Compound  Space group  Functional  Remark  Result
Cu2Ge3O8  C2/m, #12  r2SCAN meta-GGA  not the ground state  total magnetic moment per formula unit 2.00 μB
Ti5VCrBi  P4/mmm, #123  r2SCAN meta-GGA  -  total spin moment 2.0 μB per formula unit